Simulation summary

Within the Boltzmann equation for a metal (on r2SCAN's electron-phonon coupling, with PBEsol's spin-orbit correction), CaLaSn2 (Amm2) is found to have an electron mean free path λ at 300 K (r2SCAN, with any SOC correction) of 3.7 nm, a r2SCAN electron-phonon resistivity at 300 K, SOC-corrected where applicable of 90.61 micro-ohm cm, a line resistivity at 8 nm linewidth and 300 K (square cross-section, r2SCAN with any spin-orbit coupling correction) of 54.7 micro-ohm cm, an electron momentum relaxation time at 300 K (Drude model) of 9.3 fs, a resistivity along the most resistive direction divided by that along the least resistive (r²SCAN, any spin-orbit correction included) of 5.10 and an electrical resistivity due to phonon scattering at 300 K in the direction of highest conductivity (r²SCAN plus any spin-orbit coupling correction) of 46.10 micro-ohm cm.
Within r2SCAN meta-GGA, Rb2(NH3)2C2 (C2/m) is found to have a square root of the per-axis mean-square displacement (MSD) of Rb at 0 K of 0.058 Å, a square root of the per-axis mean-square displacement (MSD) of C at 0 K of 0.088 Å, a square root of the per-axis mean-square displacement (MSD) of N at 0 K of 0.086 Å and a square root of the per-axis mean-square displacement (MSD) of H at 0 K of 0.143 Å.
Within r2SCAN+rVV10, AgCeKTe4 (Pmmn) is found to have a largest sphere-integrated spin magnetic moment of 0.98 μB.
Within HSE06 hybrid DFT, BrO3RbU (P21/m) is found to have a calculated energy band gap of 3.57 eV.
Within HSE06+SOC, conduction electrons in CdS3Zn2 (Cc) is found to have a Seebeck coefficient α for a doping density of 1e+18/cm³ at 900 K of -428 μV/K, a Seebeck coefficient α for a doping density of 1e+19/cm³ at 900 K of -237 μV/K and a Seebeck coefficient α for a doping density of 1e+20/cm³ at 900 K of -86 μV/K.
Within DFT (PBEsol), Hg6SeSTe4 (C2) is found to have an average volume per atom of 28.2 Å³ per atom.
Within PBEsol+DMFT, a neutral In antisite on the Fe site (InFe) in FeIn2O4 (I41/amd) (28-atom cell) is found to have a maximum long-time d-shell magnetic moment in the paramagnetic phase of 3.875 μB and a largest instantaneous d-shell moment m_inst of 3.893 μB.
B5BaKO9 (P21/c) was studied in r2SCAN meta-GGA, where its B a-axis RMS displacement at 298 K equals 0.079 Å, its square root of the b-axis mean-square displacement of B at 298 K equals 0.097 Å, its rms thermal displacement of B atoms parallel to c at 298 K equals 0.092 Å, its O a-axis RMS displacement at 298 K equals 0.090 Å, its square root of the b-axis mean-square displacement of O at 298 K equals 0.119 Å and its rms thermal displacement of O atoms parallel to c at 298 K equals 0.103 Å.